| Formula | Space group | Case | Theory | Result |
|---|---|---|---|---|
| Au8Ga2Sn | C2/m | - | r2SCAN | CIELAB lightness L* 89; CIELAB a* (+ red, − green) -1; CIELAB yellow-blue coordinate b* 6; chroma C* 6 |
| MnLi3Zn4 | P4/mmm | on the lattice of MnAg3Zn4 | PBEsol+DMFT | computed energy gap 0.0 eV |